First-principles data

Q: What does r2SCAN, against HSE06's band edges give for N on O's site in Ba5Si8O21 (C2/c)?
A: The defect's donor level, below the conduction-band bottom is 5.62 eV, the depth of N's deepest level is 2.18 eV and the defect's acceptor level, above the valence-band top is 2.18 eV.

Task: estimate the a hydrogen-like model (on r2SCAN+rVV10's band mass) result for interstitial copper (Cu(i)) in tetragonal In2AsP (#115) (remark: a hydrogen-like estimate).
Answer: defect's donor level, below the conduction-band bottom 0.00 eV and defect's deepest level, from the nearer band edge 0.00 eV